First-principles data

HSE06+D3 gives HgZn4Se5 in R3m a magnetic moment of 0.00 μB/formula unit.

r²SCAN gives Zr5Pt2In4 in Cmmm a magnetic moment of 0.00 μB/formula unit.

r²SCAN+rVV10 gives Be3SiS5 in C2221 a magnetic moment of 0.00 μB/formula unit.

PBE+U gives EuFe12Co in Fm-3c (remark: another spin order may be lower) a magnetic moment of 24.33 μB/formula unit.

r²SCAN+D3(BJ)-ATM gives Ti4NbGa3 in I4/mcm a magnetic moment of 2.59 μB/formula unit.

HISS gives DyTlSe2 in R-3m (remark: doubtful: the run may have ended in a false, metastable or unconverged electronic or spin state; other calculations of this phase find no net moment) a magnetic moment of 4.96 μB/formula unit.

r²SCAN predicts that AgAl3As2S2 in Pmc21 has a magnetic moment of 0.00 μB/formula unit.

r²SCAN predicts that Ti3C2 in C2/m has a magnetic moment of 0.00 μB/formula unit.